Computed values

ZrPd2P2 [P-3m1] | DFT-r2SCAN | volume of the conventional unit cell (5 atoms): 82.78 Å³
MgAgP [F$\bar{4}$3m] | DFT-PBEsol | unit cell volume: 221.7 Å³ | number of atoms in the cell: 12
defect chalcopyrite CdGa$_2$Te$_4$ [I$\bar{4}$] | DFT (LDA) | volume of the unit cell: 425.4 Å³ | number of atoms in the cell: 14 | volume per atom: 30.39 Å³
AcAmB$_{12}$ [P4/mmm] | DFT-r2SCAN | unit cell volume: 145.3 Å³ | number of atoms in the cell: 14
BiCu$_2$InTe$_4$ [Pnma] | r²SCAN+rVV10 | cell volume (Z = 4): 954.6 Å³
TeO2 [Ima2] | DFT-r2SCAN | cell volume V (24 atoms): 405.8 Å³
Sc$_2$Se$_3$ [Pnma] | DFT-PBE | unit cell volume: 426.4 Å³ | number of atoms in the cell: 20
CrMoO$_4$ [P$\bar{4}$2$_1$m] | r²SCAN+U | volume of the unit cell (12 atoms): 127.3 Å³
MgO [R$\bar{3}$m] | rigid-ion Morse (force field) | volume of the unit cell (hexagonal axes, 48 atoms): 461.0 Å³ | volume per atom: 9.605 Å³
zinc-blende InN | PBE+D3(BJ) | unit cell volume (Z = 4): 127.9 Å³
Bi7Cd16GaSb8O48 [R3] | r²SCANh | cell volume (hexagonal axes, Z = 3): 3226 Å³
CdZnSb$_3$As [P4$_1$] | DFT-r2SCAN | unit-cell volume: 749.8 Å³ | number of formula units Z: 4 | volume per atom: 31.24 Å³
InGaAl2O6 [R3, rhombohedral] | MACE-MPA-0 (machine-learned potential) | unit-cell volume (hexagonal axes, 30 atoms): 301.5 Å³ | volume per atom: 10.05 Å³
V$_4$Cr$_2$O$_9$F$_3$ [Amm2] | PBE+U | volume of the unit cell (36 atoms): 389.9 Å³
Cu$_2$ZnO$_4$ [I4$_1$/a] | DFT-r2SCAN | unit cell volume: 270.2 Å³ | number of formula units Z: 4
Zr$_4$WGe$_3$ [I4/mcm] | DFT-HSE06 | unit-cell volume (32 atoms): 585.4 Å³ | volume per atom: 18.30 Å³
BeGeP2 [Fdd2] | MACE-MPA-0 (machine-learned potential) | conventional cell volume (Z = 8): 565.8 Å³ | volume per atom: 17.68 Å³
Rb$_3$NaCe$_3$Se$_8$ [R$\bar{3}$m] | r²SCAN+rVV10 | volume of the unit cell (hexagonal axes): 1477 Å³ | number of atoms in the cell: 45
Cu$_2$HgIn$_2$S$_5$ [Cm] | r²SCANh | unit cell volume (20 atoms): 441.2 Å³
Sc$_3$As$_2$Te [P6$_3$/mmc] | DFT-r2SCAN | cell volume V: 265.4 Å³ | number of formula units Z: 2 | volume per atom: 22.12 Å³
La$_2$TaPt$_4$Si$_3$ [P$\bar{4}$m2] | vdW-DF3-opt2 | volume of the unit cell: 189.3 Å³ | number of formula units Z: 1 | volume per atom: 18.93 Å³
WN [I4$_1$md] | HISS | cell volume V: 79.34 Å³ | number of formula units Z: 4
AuAg$_3$In$_2$ [Pm] | DFT-r2SCAN | unit-cell volume (Z = 1): 113.7 Å³
Au$_2$O$_3$I [R$\bar{3}$m] | SevenNet-l3i5 (machine-learned potential) | volume of the conventional unit cell (hexagonal axes, Z = 6): 664.4 Å³ | volume per atom: 18.46 Å³
InAl$_2$As$_3$ [Cc] | r²SCAN+rVV10 | cell volume V (Z = 4): 583.9 Å³
K$_2$CaCdBiSb [I2$_1$2$_1$2$_1$] | DFT-r2SCAN | unit cell volume (Z = 4): 854.9 Å³ | volume per atom: 35.62 Å³
CuC4N3 [Ima2] | HSE06+D3 | volume of the conventional unit cell: 470.5 Å³ | number of atoms in the cell: 32
Be$_2$Mn [P6$_3$/mmc] | PET-OMat-S (machine-learned potential) | volume of the unit cell: 101.1 Å³ | number of formula units Z: 4
Sr$_2$SbI [R$\bar{3}$m] | DFT-r2SCAN | unit cell volume (hexagonal axes, Z = 3): 483.3 Å³
TiNbRu$_2$ [Cmcm] | DFT-r2SCAN | volume of the unit cell (16 atoms): 241.6 Å³
Mg$_2$Al$_3$GaO$_8$ [R$\bar{3}$m] | DFT-HSE06 | cell volume V (hexagonal axes): 405.1 Å³ | number of formula units Z: 3
Ge4N4SO [Cm] | DFT-r2SCAN | cell volume (20 atoms): 291.9 Å³ | volume per atom: 14.59 Å³